First-principles data

At the DFT-HSE06 level, IrFeBi2O8 in Cmmm shows a computed energy band gap of 0.00 eV.
At the DFT-r2SCAN level, Zr₆PtGa in Pm3̄, no. 200 shows an ε′(633 nm) of -19 and an imaginary permittivity ε″ at 633 nm of 34.
At the r2SCAN+U level, PaHfMoO₆ in P3̄1c, no. 163 shows a mean Mo spin moment together with the spin it induces in its surroundings of 3 μ_B.
According to DFT-r2SCAN, AuZn₆Ga₂ in Immm, no. 71 has an Au 5d contribution to N(E_F) in states per eV per Au atom of 0.037, a Zn 3d contribution to N(E_F) in states per eV per Zn atom of 0.010, a Ga 4s contribution to N(E_F) in states per eV per Ga atom of 0.057 and a Ga 4p contribution to N(E_F) in states per eV per Ga atom of 0.54.